First-principles data

Compound & Symmetry & System & Method & Work function φ [eV] & lab value \\
\hline
AlB2-type ZrB2 & P6/mmm & (10-11) surface & DFT-r2SCAN & 4.09 & ZrB2 (P6/mmm): work function = 3.6 eV (thermionic emission) \\
Y2PtSe & R-3m & (10-17) facet & r²SCAN+rVV10 & 3.75 & - \\
Sc3CoCu2 & Cmmm & (010) facet, 20.2 Å film & DFT-HSE06 & 3.63 & - \\
Nb5VW4 & P4/mmm & (101) facet, 9.4 Å film & DFT-r2SCAN & 3.83 & - \\
Ba3Ga3Si & Imm2 & (011) surface, ending in Ba over Ba, Ga and Ga & DFT-r2SCAN & 2.30 & - \\
Co2AlSi2 & P-3m1 & (0001) facet, no spin & DFT-r2SCAN & 5.07 & - \\
EuCuOSe & P4/nmm & (100) surface, 3.9 Å film & PBEsol+SOC & 5.00 & - \\
Zr3Ga7 & C2/m & (110) facet, 7.7 Å film & WC & 3.86 & - \\